Simulation summary

formula & symmetry & method & volume [Å3/atom] \\
\hline
CoNiSi₂ & P2₁ & MACE-MPA-0 (machine-learned potential) & 11 \\
MgCdZn₂S₄ & I4̄ & r2SCAN+rVV10 & 21 \\
SrAgBiSe3 & P21/m & r2SCAN & 28 \\
Ba₂ZrNbO₆ & R3̄ & r2SCAN & 15 \\
C₁₅H₁₄Br₂O₄ & P1̄ & r2SCAN+rVV10 & 10 \\
CaSc2Ir3 & P4/mmm & HSE12s & 17 \\
WGe & P213 & MACE-MPA-0 (machine-learned potential) & 16 \\
GeOCl2 & Pnna & r2SCAN+rVV10 & 25 \\